Simulation summary

We ran r²SCAN on hexagonal Eu(OH)3 (remark: Force constants that were fitted to randomly displaced supercells do give a clearly imaginary mode, which these waves may have missed) and found that its F_vib including zero-point energy at 50 K is 159 meV/atom, its F_vib including zero-point energy at 100 K is 158 meV/atom, its F_vib including zero-point energy at 200 K is 150 meV/atom, its F_vib including zero-point energy at 298 K is 136 meV/atom, its F_vib including zero-point energy at 600 K is 62 meV/atom and its F_vib including zero-point energy at 1000 K is -82 meV/atom.
We ran r²SCAN on primitive tetragonal LuRh4B4 and found that its imaginary dielectric function ε2 (interband only) at 0.5 eV is 54, its imaginary dielectric function ε2 (interband only) at 0.75 eV is 39, its imaginary dielectric function ε2 (interband only) at 1 eV is 25, its imaginary dielectric function ε2 (interband only) at 1.25 eV is 25, its imaginary dielectric function ε2 (interband only) at 1.5 eV is 27 and its imaginary dielectric function ε2 (interband only) at 2 eV is 20.
When Zn2SiO4-IV is calculated with HSE06, the calculated band gap is 4.65 eV. Measurements on Zn2SiO4 (willemite, R-3) find a band gap of 5.4 eV.
We ran r²SCAN on tetragonal TmNi2B2C (space group I4/mmm) (remark: 4f moments left out) and found that its magnetic moment per atom is 0.00 μB/atom.
We ran BEEF-vdW on triclinic ordered MgAs0.5P3.5 (space group P1) and found that its hole effective mass mh* harmonically averaged over directions is 0.386 m_0, its G_Hill is 36.77 GPa, its Young's modulus (Voigt–Reuss–Hill average) is 90.63 GPa, its largest normal-mode wavenumber at the simulation cell's Brillouin-zone center is 464.4 cm-1, its mixing enthalpy with respect to P21/c MgP4 and P21/c MgAs4 is 14.88 meV/atom and its Poisson's ratio (Voigt–Reuss–Hill average) is 0.232.
We ran r²SCAN on KCuP3O9 (space group P1) and found that its magnetic moment per atom is 0.07 μB/atom.
We ran LDA on cubic CeYRh4 (space group F-43m) (compare: mixture) and found that its V_LDA is 16.87 Å³/atom and its LDA-calculated formation enthalpy ΔHf at 0 K is -0.686 eV/atom.
When cubic TiMo2Al (space group F-43m) is calculated with r²SCAN, the Fermi-level density of states is 0.96 per eV per atom.
We ran r2SCAN+rVV10 on monoclinic ordered NaGaTe1.5S0.5 (space group C2) and found that its Ga quadrupolar coupling magnitude is 14.3 MHz, its max. NQR freq. (Ga) is 7.27 MHz, its Vzz at the S nucleus is -10.4 ×10²¹ V/m², its EFG asymmetry parameter η at the S site is 0.88, its S quadrupolar coupling magnitude is 17.5 MHz and its max. NQR freq. (S) is 9.82 MHz.
When hexagonal Ca(BF4)3 (space group P63/m) is calculated with r²SCAN, the ρλ figure of merit along the worst transport axis is 645 ×10⁻¹⁶ Ω m² and the current spin polarisation P is -100 %.
When P21/m HfS3(001) on I-42m Cu2ZnSiTe4(001) is calculated with r2SCAN+rVV10 with HSE06 band edges, the VBO (film relative to the substrate) is -1.55 eV and the CBO (film relative to the substrate) is -0.49 eV.
We ran r²SCAN on Ca2TiIr4Si3 (space group P-4m2) and found that its ρλ figure of merit along the worst transport axis is 49.8 ×10⁻¹⁶ Ω m².
When the orthorhombic ordered Sn0.875Ge0.125O2(010) surface (space group Immm) (4 O termination above Sn7GeO8, from the bulk band edges) is calculated with r²SCAN, the surface ionization potential is 8.03 eV.
When orthorhombic C5H3At2N (space group Fmm2) (at the lattice parameters of C5H3I2N) is calculated with r2SCAN+D3(BJ), the G_Hill is 5.90 GPa, the Young's modulus (Voigt–Reuss–Hill average) is 15.65 GPa and the Poisson's ratio (Voigt–Reuss–Hill average) is 0.326.
We ran mBEEF on monoclinic Ga3AlN3As (space group Pm) (biaxially strained by -2.4% in the (001) plane) and found that its calculated band gap is 0.00 eV.
When holes in tetragonal ordered Mg0.5Cd0.25Zn0.25Se (space group I-42m) is calculated with r2SCAN + spin-orbit coupling, the S at carrier concentration 1e+18 cm⁻³ and T = 600 K is 659 μV K⁻¹, the S at carrier concentration 1e+19 cm⁻³ and T = 600 K is 461 μV K⁻¹, the S at carrier concentration 1e+20 cm⁻³ and T = 600 K is 269 μV K⁻¹ and the S at carrier concentration 1e+21 cm⁻³ and T = 600 K is 115 μV K⁻¹.
We ran r2SCAN+rVV10 on monoclinic CsSbS2 (space group P21/c) and found that its F_vib including zero-point energy at 50 K is 24 meV/atom, its F_vib including zero-point energy at 100 K is 16 meV/atom, its F_vib including zero-point energy at 200 K is -13 meV/atom, its F_vib including zero-point energy at 298 K is -52 meV/atom, its F_vib including zero-point energy at 600 K is -217 meV/atom and its F_vib including zero-point energy at 1000 K is -494 meV/atom.
When BaGeTeO6 (space group P-31c) (at 300 K) is calculated with r²SCAN, the median phonon group velocity (heat-carrying modes, minimum-κ direction) is 2.1 km s⁻¹ and the median lifetime of heat-carrying phonons along the direction of lowest thermal conductivity is 16 ps.
When trigonal KMgUCl6 (space group P-31c) is calculated with HSE06, the calculated min. direct gap is 3.27 eV.
We ran r²SCAN on tetragonal CdIn2SnAs4 (space group I-42m) and found that its modulus of rigidity (G) is 27 GPa and its Young's modulus E is 70 GPa.
We ran r2SCAN+rVV10 on FrTlS (space group Pnma) and found that its energy separation between the two highest valence bands is 0.00 eV.
We ran r2SCAN with HSE06 band edges on ScIn3 on AlGaN2(000-1) (remark: this method failed its lab check) and found that its n-SBH is 1.39 eV and its p-SBH is 2.79 eV.
When GeBrF (space group Pna21) is calculated with r²SCAN, the magnetic moment per atom is 0.00 μB/atom.
We ran r²SCAN on the 119Sn Mössbauer spectrum of tetragonal In3Ga12Sn (space group P4/mmm) and found that its Sn Mössbauer shift δ (w.r.t. CaSnO3 or SnO2) is 2.59 mm/s, its QS(Sn) is -0.78 mm/s, its Vzz at the Sn nucleus is 9.46 ×10²¹ V/m² and its EFG asymmetry parameter η at the Sn site is 0.00.
When monoclinic ordered AuInTe0.5Se1.5 (space group C2) is calculated with r²SCAN, the wavenumber of the lowest-lying optical phonon at the Brillouin zone centre (negative if imaginary) is 26.13 cm-1.
We ran r2SCAN+U on Ca5MgMn2As2F10 (space group R-3m) and found that its V/N is 15.5 Å³/atom.
When triclinic C14H12N2O4 (space group P-1) (at p = 3 GPa) is calculated with HSE06+D3(BJ) (remark: doubtful), the effective mass of electrons is 3.77 m_0.
When tetragonal Rh2Cu3 (space group I4/mmm) (at p = 16 GPa) is calculated with PET-OMat-S (machine-learned potential), the V/N is 11.9 Å³/atom.
When tetragonal La2NTeF (space group I-4m2) (absolute temperature 600 K) is calculated with r²SCAN, the median velocity of phonons carrying heat along the best-conducting direction is 1.7 km s⁻¹ and the median phonon scattering time for heat-carrying modes in the direction of best heat conduction is 3.0 ps.
When electrons in tetragonal K2HgO2 (space group I4/mmm) is calculated with HSE06 + spin-orbit coupling, the S at carrier concentration 1e+18 cm⁻³ and T = 300 K is -633 μV K⁻¹, the S at carrier concentration 1e+19 cm⁻³ and T = 300 K is -435 μV K⁻¹, the S at carrier concentration 1e+20 cm⁻³ and T = 300 K is -238 μV K⁻¹ and the S at carrier concentration 1e+21 cm⁻³ and T = 300 K is -59 μV K⁻¹.
We ran r2SCAN + spin-orbit coupling on monoclinic InTeSe3 (space group P21/m) (remark: The undoped crystal's own electrons and holes change the coefficient by 10 μV/K or more up to 10²¹ per cm³ at 300 K, up to 10²¹ at 600 K and up to 10²¹ at 900 K, and the second set's often at heavier doping and lower temperature too. Those values hang on the overlap, and on giving electrons and holes the same relaxation time. r2SCAN can close a real gap. HSE06 gives these bands no gap) and found that its Seebeck coefficient along the most conductive principal axis at room temperature without doping is 0 μV K⁻¹, its Seebeck coefficient along the most conductive principal axis at 600 K without doping is 2 μV K⁻¹, its Seebeck coefficient along the most conductive principal axis at 900 K without doping is 2 μV K⁻¹, its intrinsic S at room temperature along the principal axis with the second-largest σ is 7 μV K⁻¹, its intrinsic S at T = 600 K along the principal axis with the second-largest σ is 19 μV K⁻¹ and its intrinsic S at T = 900 K along the principal axis with the second-largest σ is 32 μV K⁻¹.
We ran r²SCAN on tetragonal ordered Pd3In0.5Ga0.5 (space group P4/mmm) and found that its B0 is 168 GPa.